Calculated properties

r²SCAN run on ZnB4N4 (P-3m1), (0001) surface finished: specific surface energy = 0.06 J m-2
r²SCAN+rVV10 with HSE06 band edges run on B1 PbSe, bromine dopant on a selenium site, in the growth environment that most promotes this defect (remark: further charges may be stable) finished: formation energy (charge +1, Fermi level at VBM) = -0.44 eV, formation energy (charge 0, Fermi level at VBM) = 0.28 eV
r²SCAN+rVV10 run on C11H8BrHgI2N3O (C2/m, no. 12) finished: atomic volume = 14.2 Å³/atom
r²SCAN run on A15 V3Ge (Pm-3n) finished: principal EFG component Vzz at the V site = 0.90 ×10²¹ V/m², asymmetry parameter of the electric field gradient at V = 0.00, modulus of the vanadium nuclear quadrupole coupling e²Qq/h = 1.13 MHz, highest NQR transition frequency for V = 0.242 MHz, principal EFG component Vzz at the Ge site = 0.00 ×10²¹ V/m²
PET-OMat-S (machine-learned potential) run on Bi2S2Se (Immm) finished: lowest zone-center optical phonon frequency (negative if imaginary) = 30.77 1/cm
r²SCAN+U run on Na2MnGa2O6 (C2/m, no. 12) finished: me*[010] = 3.1 mₑ, conduction-band effective mass at 15° from the normal to the (001) plane = 35 mₑ
DFT-LDA run on Pb4SeS2Te (Cmmm) finished: elastic Debye temperature θD = 220.8 K
r²SCAN run on SrAl2GeO6 (C2/c) finished: average Sr vibrational frequency ωav = 123 1/cm, average Al vibrational frequency ωav = 482 1/cm, average Ge vibrational frequency ωav = 303 1/cm, average O vibrational frequency ωav = 477 1/cm